At the r2SCAN+rVV10 level, Cs3P7 (space group P4_1, no. 76) shows an effective hole mass parallel to the ab plane of 11 m₀ and a hole effective mass along [001] of 13 m₀. According to r2SCAN+rVV10, Zn4(P2Se6)3 (space group C2/m) has a b-axis hole mass m_h,b of 0.53 m₀, a hole effective mass m_h* at 34° from the (001) normal of 1.8 m₀ and an effective hole mass 15° away from the [10−1] direction of 6.3 m₀. According to DFT-r2SCAN, BaGe2O5 (space group Cmce, no. 64) has a hole mass along the a-axis of 0.98 m₀, a b-axis hole mass m_h,b of 8.9 m₀ and a hole effective mass along [001] of 28 m₀. At the r2SCAN+rVV10 level, ZrSnSe3 (space group C2/m, no. 12) shows a hole eff. mass (15° from a) of 0.47 m₀, a hole effective mass m_h* at 15° from the (001) normal of 0.88 m₀ and a b-axis hole mass m_h,b of 1.7 m₀. According to r2SCAN+rVV10, FrIn3Cl8 (space group P-3m1, no. 164) has an effective hole mass parallel to the ab plane of 3.9 m₀. According to r2SCAN+rVV10, K5TlBr6 (space group C2/m, no. 12) has an effective hole mass 6° away from the [101] direction of 2.7 m₀, an effective hole mass 6° away from the [10−1] direction of 9.0 m₀ and a b-axis hole mass m_h,b of 13 m₀. At the r2SCAN+rVV10 level, Cs2Pb2S3 (space group P2_1/c, no. 14) shows a hole eff. mass (9° from a) of 0.39 m₀, a hole effective mass m_h* at 9° from the (001) normal of 0.86 m₀ and a b-axis hole mass m_h,b of 0.91 m₀. At the r2SCAN+U level, K3NaFe2O8 (space group P-3m1) shows an effective hole mass parallel to the ab plane of 11 m₀ and a hole effective mass along [001] of 22 m₀. According to DFT-r2SCAN, Ca2H2Te (space group I4/mmm) has an effective hole mass parallel to the ab plane of 0.36 m₀. According to r2SCAN+rVV10, C11H13N3O3 (space group P-1) has a hole effective mass at 11° from the b axis of 16 m₀. At the DFT-r2SCAN level, CuZn(SO4)2 (space group P2_1/c, no. 14) shows a hole mass along the a-axis of 1.7 m₀, an out-of-plane hole effective mass (⊥ ab) of 8.1 m₀ and a b-axis hole mass m_h,b of 10 m₀. At the DFT-r2SCAN level, Ca2CuFeO3Se (space group P4/nmm, no. 129) shows an effective hole mass parallel to the ab plane of 0.72 m₀. At the r2SCAN+rVV10 level, Cs2K3CuSb2 (space group R-3m) shows an effective hole mass parallel to the ab plane of 5.2 m₀ and a hole effective mass along [001] of 2.8 m₀. At the DFT-r2SCAN level, Cs2TeF7 (space group C2/c, no. 15) shows a b-axis hole mass m_h,b of 10 m₀, a hole eff. mass (13° from a) of 22 m₀ and a hole effective mass m_h* at 13° from the (001) normal of 41 m₀. At the r2SCAN+rVV10 level, PtTe2F (space group C2/m, no. 12) shows a hole effective mass m_h* at 6° from [001] of 0.32 m₀, a hole effective mass at 6° from the normal to the bc plane of 0.45 m₀ and a b-axis hole mass m_h,b of 1.1 m₀. At the r2SCAN+rVV10 level, KGdTe2 (space group R-3m) shows an effective hole mass parallel to the ab plane of 0.44 m₀ and a hole effective mass along [001] of 2.4 m₀.